DFT results

| Formula | Symmetry | Method | Unit cell volume [Å³] | Number of atoms in the cell |
|---|---|---|---|---|
| AlGaIn2Sb4 | P-4m2, No. 115 | DFT (PBE) | 265.6 | 8 |